crystal; symmetry; system; theory; computed band gap [eV]
GaRh2CaSi; I4mm, #107; P = 5 GPa; optB88-vdW; 0.0